Simulation summary

| Compound | Symmetry | Functional | Result |
|---|---|---|---|
| In₆Ag₂Ga | P3̄m1 | SOGGA | volume of the unit cell (Z = 1) 205.5 Å³ |
| Ca₂ScTaO₆ | P4/mmm | PBEsol | cell volume 128.1 Å³; number of formula units Z 1 |
| La8Sb4Te3 | C2/m | r2SCAN+rVV10 | volume of the unit cell (Z = 2) 1078 Å³ |
| CV₂ | P3̄m1 | PBEsol | volume of the unit cell 31.71 Å³; number of atoms in the cell 3; volume per atom 10.57 Å³ |
| KLaSn2O6 | I-42m | MACE-MPA-0 (machine-learned potential) | volume of the conventional unit cell 272.9 Å³; number of formula units Z 2 |
| AlBN₂ | P3m1 | PBEsol | unit-cell volume (4 atoms) 32.84 Å³ |
| Ba3V2O8 | R-3m | r2SCAN+D3(BJ) | unit cell volume (hexagonal axes, 39 atoms) 611.8 Å³; volume per atom 15.69 Å³ |
| Ba₆SiGeO₂ | I4̄2m | PET-OMat-S (machine-learned potential) | volume of the conventional unit cell (20 atoms) 636.6 Å³ |
| chalcopyrite AgGaSe₂ | - | r2SCAN | cell volume V (Z = 4) 397.7 Å³; volume per atom 24.86 Å³ |
| Na₂CaGeO₄ | Pmn2₁ | r2SCAN | unit cell volume 237.0 Å³; number of atoms in the cell 16 |
| CuAu-type InMg | - | TPSS | volume of the conventional unit cell (Z = 1) 45.88 Å³ |
| CrTa₂S₆ | C2/m | r2SCAN+rVV10 | unit cell volume 357.3 Å³; number of formula units Z 2 |